r²SCAN+rVV10 gives Cu2TlRbI4 in I222 an average volume per atom of 37 Å³ per atom.

r²SCAN gives Gd3PSe3 in Pm-3m a modulus of rigidity of 45 GPa and an elastic modulus of 112 GPa.

r²SCAN predicts that Au5IrSc6 in Cmmm has a σ_abs/V for a small spherical nanoparticle in water at λ = 400–700 nm of 26 μm²/μm³ and a σ_abs/V for a small spherical nanoparticle in water at λ = 700–1350 nm of 7.9 μm²/μm³.

r²SCAN+rVV10 predicts that C28H18Cl6Cu2N2O16 in P-1 has a N-site Vzz of 1.95 ×10²¹ V/m², an EFG asymmetry (N) of 0.41, a magnitude of CQ(N) of 0.961 MHz, a highest pure quadrupole resonance frequency of nitrogen of 0.818 MHz, a Cu-site Vzz of -14.7 ×10²¹ V/m² and an EFG asymmetry (Cu) of 0.25.

r²SCAN+rVV10 shifted to the HSE06 gap predicts that TiTl2I4Cl2 in C2/m has a n∞ of 2.50, a high-frequency dielectric constant of 6.25, a real part of the complex refractive index at 589 nm of 3.17, a Δn(λ → ∞) of 0.115, a birefringence value (Δn) at λ = 589 nm of 0.652 and a photon energy at which the direct absorption coefficient reaches 1 μm⁻¹ of 2.05 eV.

r²SCAN predicts that AuV2 in C2/m has a N(EF) with SOC of 0.85 per eV per atom.

r²SCAN+rVV10 gives Cd3CaRb4Cl12 in Im-3m a Rb-site Vzz of 0.40 ×10²¹ V/m², an EFG asymmetry (Rb) of 0.00, a magnitude of CQ(Rb) of 1.30 MHz, a highest pure quadrupole resonance frequency of rubidium of 0.650 MHz, a Ca-site Vzz of 0.00 ×10²¹ V/m² and a Cd-site Vzz of -2.02 ×10²¹ V/m².

r²SCAN gives the (010) facet of W8Ba7KO32 in P1 (remark: may be polar) a surface energy of 0.4 J m-2.

r²SCAN predicts that HfZrAl2 in Amm2 has an average volume per atom of 19 Å³ per atom.

MS2 gives Li4CaP2 in Cmmm (remark: doubtful: it includes the strain energy of another functional's geometry) a formation energy of -0.7 eV/atom.

HSE06 gives Zn2CdS2Se in C222 (+0.5% (001) biaxial strain) a calculated minimum direct band gap of 1.800 eV, an E(ε) − E(0) of 0.358 meV per atom and a mean in-plane stress σ∥ (positive = tensile) of 0.557 GPa.

r²SCAN predicts that Zn4AuIr3 in I4/mmm has a N(EF) with SOC of 0.38 per eV per atom.

r²SCAN+rVV10 shifted to the HSE06 gap predicts that BiGdTe3 in R3m has a n∞ of 3.72, a high-frequency dielectric constant of 13.8, a real part of the complex refractive index at 589 nm of 4.78, a Δn(λ → ∞) of 0.177, a birefringence value (Δn) at λ = 589 nm of 0.278 and a photon energy at which the direct absorption coefficient reaches 1 μm⁻¹ of 1.42 eV.

r²SCAN+rVV10 gives C2H2N4O3 in P21/c a ΔE_hull of 440 meV per atom, a cohesive energy of 4.62 eV/atom and a density of 2.00 g/cm3.

HSE06 with spin–orbit coupling gives conduction electrons in Cd4Te3Se in Pmm2 a thermopower S with 1e+18 carriers/cm³ at 300 K of -205 μV K⁻¹ and a thermopower S with 1e+19 carriers/cm³ at 300 K of -68 μV K⁻¹.

r²SCAN predicts that YCuS2 in P212121 (at 300 K) has a lattice thermal conductivity (kL) of 1.1 W/m-K, a phonon thermal conductivity of the isotopically pure crystal of 1.1 W/m-K, a lattice thermal conductivity κL for 100 nm grains of 0.89 W/m-K, a lattice thermal diffusivity of 0.56 mm²/s, a CV per unit volume of 1.92 MJ/(m³ K) and a heat-capacity-weighted mean anharmonic linewidth relative to frequency (%) of 6.7.